Calculated properties

| Crystal | Symmetry | Case | Theory | Sommerfeld coefficient γ [mJ/(mol K²)] |
|---|---|---|---|---|
| RuAuCu4 | Pmmm | - | PBEsol+DMFT | 11.880 |
| CsCo$_2$S$_2$(101) surface | I4/mmm, No. 139 | 10.7 Å film | PBEsol+DMFT | 63.10 |
| WMoIrAg | - | (001) film, about 10 Å thick (on the ordered crystal's own axes), with Nb for the outermost Mo | PBEsol+DMFT | 8.244 |
| Ta$_7$Mo | I4/mmm, No. 139 | +0.5% biaxial strain in the (001) plane | PBEsol+DMFT | 21.768 |
| NiBi$_4$ | P4/nbm, No. 125 | - | PBEsol+DMFT | 9.045 |
| TaMoAsP | Imm2, No. 44 | - | PBEsol+DMFT | 3.568 |
| CoNb$_2$Se$_6$ | C2/m, No. 12 | - | PBEsol+DMFT | 31.194 |
| Co$_2$GaGe | Fm-3m, No. 225 | - | PBEsol+DMFT | 26.280 |